Simulation summary

[r2SCAN meta-GGA] Ti5Ta2Pd (space group Fmm2): energy above the ground-state hull = 104 meV per atom, cohesive energy of the solid = 5.50 eV atom⁻¹, total density of states (TDOS) at EF = 1.09 per eV per atom, bare Sommerfeld coefficient = 20.56 mJ/(mol K²), crystallographic density Dx = 8.75 g/cm3, heat of formation with spin-orbit effects included = -0.073 eV atom⁻¹
[r2SCAN+rVV10] monoclinic TlPdSe (thallium palladium selenide) (space group #12): energy above the ground-state hull = 37 meV per atom, cohesive energy of the solid = 3.54 eV atom⁻¹, total density of states (TDOS) at EF = 0.12 per eV per atom, bare Sommerfeld coefficient = 0.84 mJ/(mol K²), crystallographic density Dx = 8.99 g/cm3, heat of formation with spin-orbit effects included = -0.349 eV atom⁻¹
[r2SCAN meta-GGA] tetragonal Sc-Cr-Ir-Ga compound ScCrIr4Ga2 (space group #123): energy above the ground-state hull = 0.0 meV per atom, cohesive energy of the solid = 5.84 eV atom⁻¹, total density of states (TDOS) at EF = 0.33 per eV per atom, bare Sommerfeld coefficient = 6.24 mJ/(mol K²), crystallographic density Dx = 14.47 g/cm3, heat of formation with spin-orbit effects included = -0.608 eV atom⁻¹
[r2SCAN meta-GGA] orthorhombic V-Fe-Pd compound VFe2Pd6 (space group #69): energy above the ground-state hull = 0.0 meV per atom, cohesive energy of the solid = 4.52 eV atom⁻¹, total density of states (TDOS) at EF = 0.63 per eV per atom, bare Sommerfeld coefficient = 13.41 mJ/(mol K²), crystallographic density Dx = 10.36 g/cm3